First-principles data

Within rev-vdW-DF2, TaZrHfTiSe₈ (space group Cm) (at 4 GPa) is found to have a density of states within about 0.4 eV of the Fermi level of 0.358 states/eV per atom.
Au₃InAg₁₂ (space group Fmm2) was studied in DFT-HSE06, where its density of states within about 0.4 eV of the Fermi level equals 0.228 states/eV per atom.